Calculated properties

Formula & Space group & Case & Functional & Thermoelectric power at 900 K and a carrier density of 1e+18 cm⁻³ [uV/K] & Thermoelectric power at 900 K and a carrier density of 1e+19 cm⁻³ [uV/K] & Thermoelectric power at 900 K and a carrier density of 1e+20 cm⁻³ [uV/K] & Thermoelectric power at 900 K and a carrier density of 1e+21 cm⁻³ [uV/K] \\
\hline
Ag6SbAsS6 & R3 & holes & r²SCAN + spin-orbit coupling & 572 & 377 & 191 & 51 \\